| compound | space group | theory | result |
|---|---|---|---|
| CdHg2ZnS4 | P3m1, #156 | optPBE-vdW | bulk modulus B 53 GPa |
| Zr2Si (dizirconium silicide) | P63/mmc, #194 | OFR2 | D(E) averaged from about 0.2 eV below to about 0.2 eV above EF 0.368 states/eV per atom; relative energy vs. the I4/mcm polymorph 184.4 meV per atom |